r2SCAN with HSE06 band edges run on Bi2INdO4 (space group #123), Mg_Nd (remark: further charges may be stable; 4f levels left out) finished: (+/−) transition level above the valence band = 0.24 eV, (+/−) transition level below the conduction band = 1.80 eV
HSE run on HfZrO4 (hafnium zirconate) (space group #7), Y_Hf–Al_Zr center, ordered alloy phase finished: (0/2−) transition level above the valence band = 1.49 eV, (0/2−) transition level below the conduction band = 4.10 eV
DD-RSH-CAM run on K4ZnAs2 (space group No. 166), K antisite on the Zn site finished: (3+/2+) triple donor level above the valence band = 0.16 eV, (3+/2+) triple donor level below the conduction band = 1.91 eV, (2+/+) double donor level above the valence band = 1.02 eV, (2+/+) double donor level below the conduction band = 1.05 eV, (+/0) donor level above the valence band = 1.74 eV, (+/0) donor level below the conduction band = 0.33 eV
HSE run on monoclinic aluminum orthoniobate (space group #12), Ti_Nb finished: (+/0) donor level above the valence band = 0.07 eV, (+/0) donor level below the conduction band = 4.60 eV, (0/−) acceptor level above the valence band = 1.47 eV, (0/−) acceptor level below the conduction band = 3.20 eV
HSE run on B5O12Tm3 (space group #53), H_i (remark: 4f levels left out) finished: (+/−) transition level above the valence band = 5.09 eV, (+/−) transition level below the conduction band = 2.08 eV
HSE run on Ga2InN3 (space group #36), N_Ga finished: (2+/+) double donor level above the valence band = 1.31 eV, (2+/+) double donor level below the conduction band = 0.85 eV, (+/0) donor level above the valence band = 1.98 eV, (+/0) donor level below the conduction band = 0.18 eV
DD-RSH-CAM run on ErNaO2 (space group #15), v_O, on the 8f position with (x, y, z) = (0.21, 0.44, 0.21) (remark: 4f levels left out) finished: (2+/+) double donor level above the valence band = 3.87 eV, (2+/+) double donor level below the conduction band = 3.68 eV, (+/0) donor level above the valence band = 5.30 eV, (+/0) donor level below the conduction band = 2.25 eV, (0/−) acceptor level above the valence band = 7.28 eV, (0/−) acceptor level below the conduction band = 0.27 eV
HSE run on corundum (aluminum(III) oxide), Zr_Al–F_O center finished: (2+/+) double donor level above the valence band = 5.44 eV, (2+/+) double donor level below the conduction band = 2.67 eV, (+/0) donor level above the valence band = 6.49 eV, (+/0) donor level below the conduction band = 1.62 eV, (0/−) acceptor level above the valence band = 6.66 eV, (0/−) acceptor level below the conduction band = 1.45 eV
HSE run on HfI4 (hafnium iodide) (space group #15), Hf_i finished: (+/0) donor level above the valence band = 2.11 eV, (+/0) donor level below the conduction band = 0.75 eV, (0/−) acceptor level above the valence band = 2.54 eV, (0/−) acceptor level below the conduction band = 0.32 eV
HSE run on Hf2N2O (space group #1), N_i (remark: further charges may be stable) finished: (3+/2+) triple donor level above the valence band = 0.69 eV, (3+/2+) triple donor level below the conduction band = 2.47 eV, (2+/+) double donor level above the valence band = 0.99 eV, (2+/+) double donor level below the conduction band = 2.17 eV, (+/0) donor level above the valence band = 1.48 eV, (+/0) donor level below the conduction band = 1.68 eV
DD-RSH-CAM run on Au2K2S4Sn (space group #2), Ba_Au, site multiplicity 2, Wyckoff letter i, coordinates 0.47, 0.28, 0.18 finished: (+/−) transition level above the valence band = 2.74 eV, (+/−) transition level below the conduction band = 0.73 eV
HSE run on 1T-SSeSn, v_Se (remark: further charges may be stable) finished: (2+/+) double donor level above the valence band = 1.03 eV, (2+/+) double donor level below the conduction band = 0.59 eV, (+/0) donor level above the valence band = 1.06 eV, (+/0) donor level below the conduction band = 0.56 eV
HSE run on amorphous O-Ti (33.3 at.% Ti, balance O), S_O, mean value for the sites sampled (remark: this method failed its lab check; a learned potential made the glass) finished: (2+/+) double donor level above the valence band = 3.50 eV, (2+/+) double donor level below the conduction band = 0.74 eV, (+/0) donor level above the valence band = 2.06 eV, (+/0) donor level below the conduction band = 2.18 eV, (0/−) acceptor level above the valence band = 3.80 eV, (0/−) acceptor level below the conduction band = 0.44 eV
HSE run on GeLaSe4Tl (space group #61), v_Tl (remark: further charges may be stable) finished: (0/−) acceptor level above the valence band = 0.06 eV, (0/−) acceptor level below the conduction band = 1.93 eV
r2SCAN with HSE06 band edges run on Ba3CaSi2 (space group Ibam), interstitial Ca (remark: further charges may be stable) finished: (2+/+) double donor level above the valence band = 0.33 eV, (2+/+) double donor level below the conduction band = 0.01 eV, (+/0) donor level above the valence band = 0.34 eV, (+/0) donor level below the conduction band = 0.00 eV
HSE run on Ca4LaO(BO3)3 (lanthanum calcium oxoborate) (space group #8), v_B (remark: further charges may be stable) finished: (2+/+) double donor level above the valence band = 0.56 eV, (2+/+) double donor level below the conduction band = 5.50 eV, (+/−) transition level above the valence band = 1.97 eV, (+/−) transition level below the conduction band = 4.09 eV, (−/3−) transition level above the valence band = 2.85 eV, (−/3−) transition level below the conduction band = 3.21 eV
HSE run on δ-germanium disulphide, S_i finished: (2+/0) transition level above the valence band = 0.55 eV, (2+/0) transition level below the conduction band = 2.80 eV, (0/2−) transition level above the valence band = 3.24 eV, (0/2−) transition level below the conduction band = 0.12 eV
HSE run on H6Na2Pt (space group #225), Sr_Na finished: (+/0) donor level above the valence band = 4.48 eV, (+/0) donor level below the conduction band = 0.13 eV
HSE run on amorphous O-Hf-Si-N (18.2 at.% Hf, 18.2 at.% Si and 18.2 at.% N, balance O), C_i, mean value for the sites sampled (remark: this method failed its lab check in oxides; a learned potential made the glass; often metastable) finished: (2−/3−) triple acceptor level above the valence band = 4.44 eV, (2−/3−) triple acceptor level below the conduction band = -0.06 eV, (+/−) transition level above the valence band = 2.44 eV, (+/−) transition level below the conduction band = 1.94 eV
HSE run on MgGeN2 (magnesium germanium nitride) (space group #122), Ge_i (remark: further charges may be stable) finished: (+/0) donor level above the valence band = 3.31 eV, (+/0) donor level below the conduction band = 0.65 eV
HSE run on Na2Cu2ZrS4 (space group C2/m), Zr on Cu's site (remark: further charges may be stable) finished: (3+/2+) triple donor level above the valence band = 0.62 eV, (3+/2+) triple donor level below the conduction band = 0.11 eV, (2+/+) double donor level above the valence band = 0.68 eV, (2+/+) double donor level below the conduction band = 0.05 eV, (+/0) donor level above the valence band = 0.72 eV, (+/0) donor level below the conduction band = 0.01 eV
HSE run on HfSiO4 (hafnium(IV) silicate) (space group #141), Si_Hf–N_O center finished: (−/2−) double acceptor level above the valence band = 5.51 eV, (−/2−) double acceptor level below the conduction band = 1.73 eV, (2−/3−) triple acceptor level above the valence band = 6.20 eV, (2−/3−) triple acceptor level below the conduction band = 1.04 eV
DD-RSH-CAM run on MgCoBO4 (space group Pnma), N on O's site, site 4c at 0.42 0.25 0.25 finished: (0/−) acceptor level above the valence band = 3.69 eV, (0/−) acceptor level below the conduction band = 3.47 eV
HSE run on amorphous O-In-Ga-Zn (14.3 at.% In, 14.3 at.% Ga and 14.3 at.% Zn, balance O), Tl_Ga, mean value for the sites sampled (remark: this method failed its lab check; a learned potential made the glass) finished: (+/0) donor level above the valence band = 0.46 eV, (+/0) donor level below the conduction band = 2.23 eV